DFT results

| formula | space group | method | result |
|---|---|---|---|
| Ga4P2AsSb | P-42m | GFN1-xTB (tight binding) | unit cell volume 194.8 Å³; number of formula units Z 1 |
| PbMoF6 | R-3m | DFT-PBEsol | unit cell volume (hexagonal axes, 24 atoms) 329.3 Å³ |